Simulation summary

The (110) surface of In2BiTe (Cmcm) (thickness t = 9.1 Å) was studied in r²SCAN+SOC, where its work function equals 4.4 eV.
Within r²SCAN, the (110) surface of Hf6Sn2O (Fm-3m) is found to have a work function of 3.6 eV.
The (001) surface of LaAlGe (I4_1md) (Ge termination above La) was studied in r²SCAN, where its work function equals 4.6 eV.
The (001) surface of Ag3SiTe4 (I-42m) was studied in r²SCAN, where its work function equals 5.3 eV.
The (110) surface of rock-salt YP (YP termination above YP) was studied in r²SCAN, where its work function equals 3.8 eV.
The (10-10) surface of Hf5AgSn3 (P6_3/mcm) was studied in r²SCAN+rVV10, where its work function equals 4.3 eV.
Within r²SCAN+rVV10, the (101) surface of Hg8Bi (P-1) is found to have a work function of 4.3 eV.
The (100) surface of Sc5SbSe5 (C2/m) (thickness t = 11.5 Å) was studied in GGA-PBEsol, where its work function equals 3.8 eV.
The (013) surface of Pr2Co2Al (Immm) was studied in r²SCAN, where its work function equals 3.3 eV.
Within r²SCAN, the (001) surface of LaIr2SnP (P4/nmm) (a half-occupied layer of La termination above Sn) is found to have a work function of 2.9 eV.
The (101) surface of Ba4SrZn5 (P4/mmm) (11.6 Å film) was studied in r²SCAN, where its work function equals 2.8 eV.
The (001) surface of Cu2PtSiSe4 (I-42m) was studied in r²SCAN, where its work function equals 5.1 eV.
Within r²SCAN+SOC, the (100) surface of TaMo (P4/nmm) (9.6 Å film) is found to have a work function of 3.8 eV.
The (10-11) surface of C14 SmOs2 (SmOs termination above Sm) was studied in r²SCAN, where its work function equals 2.8 eV.
Within vdW-DF2, the (001) surface of RuGeSi (P4/nmm) (thickness t = 5.4 Å) is found to have a work function of 4.8 eV.
Within r²SCAN, the (010) surface of NbPt3 (Pmmn) (2 Pt termination above NbPt) is found to have a work function of 5.1 eV.
The (0001) surface of NiAs-type RhBi (Bi termination above Rh) was studied in r²SCAN, where its work function equals 4.3 eV.
Within GGA-PBEsol, the (100) surface of Fe2ZrSi2 (I4/mmm) (thickness t = 3.8 Å) is found to have a work function of 4.6 eV.
Within r²SCAN, the (122) surface of FeCo4Ni7 (P-1) is found to have a work function of 5.0 eV.
Within r²SCAN+rVV10, the (100) surface of Bi (C2/m) (ending in Bi over Bi) is found to have a work function of 4.1 eV. In experiments on Bi (A7, R-3m), the work function is 4.36 eV (photoelectric).
The (110) surface of LaPdGa4 (Cmcm) (thickness t = 4.2 Å) was studied in GGA-PBEsol, where its work function equals 3.7 eV.
The (110) surface of TaWB (Cmcm) (a half-occupied layer of W termination above Ta) was studied in r²SCAN, where its work function equals 4.2 eV.
The (110) surface of ZrTaSb (I4/mmm) (ZrSb termination above Ta) was studied in r²SCAN, where its work function equals 3.9 eV.
The (110) surface of Zr5Si2Te (I4/mcm) (ending in half a plane of Zr over Si) was studied in r²SCAN, where its work function equals 3.7 eV.
The (11-20) surface of InTeS2 (R-3m) (thickness t = 13.2 Å) was studied in BLYP, where its work function equals 4.4 eV.
The (001) surface of Ru2CoAl2 (I4/mmm) (thickness t = 14.0 Å) was studied in HISS (remark: doubtful), where its work function equals 3.4 eV.
Within r²SCAN, the (221) surface of NbIr3 (Pm-3m) is found to have a work function of 4.7 eV.
Within r²SCAN+D4, the (100) surface of LuB2C (Pbam) (thickness t = 13.3 Å) is found to have a work function of 3.3 eV.
The (102) surface of Fe3AlSi2 (P4/mmm) (spin-unpolarized) was studied in r²SCAN, where its work function equals 4.5 eV.
The (10-11) surface of Ta6Nb (R-3) (8.2 Å film) was studied in GGA-PBEsol, where its work function equals 4.1 eV.
Within r²SCAN, the (101) surface of GdNiSb2 (P4/nmm) (Sb termination above NiSb) is found to have a work function of 4.5 eV.
The (110) surface of MnRuNiGa (F-43m) (8.3 Å film) was studied in r²SCAN, where its work function equals 4.6 eV.